formula	space group	theory	result
orthorhombic Na<sub>3</sub>VOS<sub>3</sub>	Cmc2<sub>1</sub>, no. 36	r2SCAN	volume of the unit cell 672.6 Å³; number of formula units Z 4
monoclinic Ni<sub>2</sub>Sb<sub>2</sub>Se<sub>5</sub>	P2/m, no. 10	r2SCAN+rVV10	unit cell volume (Z = 1) 198.3 Å³
hexagonal ThMgSbN	P6<sub>3</sub>mc, no. 186	r2SCAN	unit cell volume 181.4 Å³; number of formula units Z 2
cubic ScN	-	r2SCAN	unit cell volume 91.04 Å³; number of atoms in the cell 8